First-principles data

| formula | symmetry | method | result |
|---|---|---|---|
| Nb4AuC2S | P-6m2 | MACE-MPA-0 (machine-learned potential) | unit cell volume (8 atoms) 117.0 Å³; volume per atom 14.63 Å³ |
| MnCoPt3Ni3 | P-4m2 | PET-OMat-S (machine-learned potential) | cell volume V (8 atoms) 104.3 Å³; volume per atom 13.04 Å³ |
| KMgInCl6 | P-31c | r2SCAN+rVV10 | volume of the conventional unit cell 493.7 Å³; number of atoms in the cell 18; volume per atom 27.43 Å³ |
| Ba3SrAg4Se6 | Cm | r²SCAN | cell volume V (28 atoms) 782.2 Å³; volume per atom 27.94 Å³ |
| Ca2Pt | Fm-3m | r²SCAN | cell volume (12 atoms) 333.8 Å³; volume per atom 27.82 Å³ |
| HfZr2TiSe8 | P-42m | WC | volume of the conventional unit cell 274.1 Å³; number of formula units Z 1; volume per atom 22.84 Å³ |
| Ti3Te4 | C2/m | r2SCAN+rVV10 | unit cell volume 344.7 Å³; number of formula units Z 2; volume per atom 24.62 Å³ |
| LiGe2N3 | Cmc21 | r²SCAN | volume of the conventional unit cell (Z = 4) 264.5 Å³ |
| Ba3Er2P4S16 | Pbcn | revPBE+D3 | cell volume 2366 Å³; number of formula units Z 4; volume per atom 23.66 Å³ |
| Ca2ZnSn | Fm-3m | PBEsol | volume of the unit cell 409.5 Å³; number of atoms in the cell 16 |
| YLaAl2O6 | R-3 | mBEEF | unit cell volume (hexagonal axes) 409.4 Å³; number of atoms in the cell 30; volume per atom 13.65 Å³ |
| PbAs2O6 | P-31m | r²SCAN | unit cell volume 114.8 Å³; number of formula units Z 1; volume per atom 12.76 Å³ |
| Ti3ZnC | R-3m | r²SCAN | unit cell volume (hexagonal axes, 15 atoms) 214.2 Å³ |
| BaSrNbTiO6 | Pmmm | r²SCAN | unit cell volume 129.5 Å³; number of formula units Z 1 |
| Ti6SiC2N2 | C2/m | PBEsol | volume of the conventional unit cell (22 atoms) 255.4 Å³ |
| Ba5Cl2F8 | R3m | r²SCAN | cell volume V (hexagonal axes) 942.3 Å³; number of formula units Z 3 |